DFT results

Compound  Symmetry  Functional  Result
CdZn2S2Se  P3m1  PET-OMat-S+D3(BJ) (machine-learned potential)  unit-cell volume (Z = 1) 134.1 Å³
AuRhO$_2$  P6$_3$/mmc, no. 194  DFT (PBEsol)  unit cell volume 99.57 Å³; number of atoms in the cell 8
thorium oxide difluoride (ThOF$_2$)  Pmmn, no. 59  SevenNet-l3i5 (machine-learned potential)  volume of the conventional unit cell 102.7 Å³; number of atoms in the cell 8
VNbO$_4$  Pmma, no. 51  DFT (PBE)  conventional cell volume 215.0 Å³; number of atoms in the cell 12
GeBrF  Pnma, no. 62  r2SCAN+rVV10  cell volume V (Z = 4) 270.2 Å³
Zn4TeSe2S  I-4  HSE06+D3  volume of the unit cell 362.2 Å³; number of atoms in the cell 16
SmNiGa2  Cmmm  DFT (r2SCAN)  unit cell volume 294.2 Å³; number of formula units Z 4
HfGaAl  Imma, no. 74  DFT-LDA  volume of the conventional unit cell (12 atoms) 192.4 Å³
Rb$_3$Nb$_8$O$_{12}$  I4mm, no. 107  DFT (r2SCAN)  unit cell volume 685.9 Å³; number of formula units Z 2
Ca2NH  P-3m1  MACE-MPA-0 (machine-learned potential)  unit cell volume 67.42 Å³; number of formula units Z 1
CoRuO$_2$(BO$_3$)  P$\bar{3}$, no. 147  r2SCAN+U  unit cell volume (48 atoms) 464.6 Å³; volume per atom 9.680 Å³
Sc3RhGa5  Amm2  DFT (r2SCAN)  volume of the unit cell (18 atoms) 313.2 Å³
Sr$_2$TiFeO$_6$  P4/mmm, no. 123  PET-OMat-S (machine-learned potential)  unit-cell volume 121.2 Å³; number of formula units Z 1
Ta$_2$Pd$_2$GeSi  Pmc2$_1$, no. 26  MACE-MPA-0 (machine-learned potential)  cell volume 183.6 Å³; number of formula units Z 2
μ-Nb6Co7  R-3m  DFT (r2SCAN)  unit cell volume (hexagonal axes) 540.5 Å³; number of atoms in the cell 39
V$_9$Si$_8$O$_{23}$F$_4$  P$\bar{1}$, no. 2  r2SCAN+rVV10  unit cell volume 508.6 Å³; number of atoms in the cell 44; volume per atom 11.56 Å³